Simulation summary

the Mg-Y-Al compound MgYAl in P6$_3$/mmc, #194 was studied in SOGGA, where its volume of the conventional unit cell equals 133.3 Å³, its number of formula units Z equals 2 and its volume per atom equals 22.22 Å³.
In4BAsP2Sb2 in Cm was studied in r²SCAN, where its volume of the conventional unit cell (20 atoms) equals 523.8 Å³ and its volume per atom equals 26.19 Å³.
Within Stillinger-Weber (force field), Cd2STe in P3m1 is found to have a volume of the conventional unit cell of 116.5 Å³ and a number of formula units Z of 1.
CrRu2 in Pnma was studied in r²SCAN, where its volume of the conventional unit cell equals 156.2 Å³ and its number of formula units Z equals 4.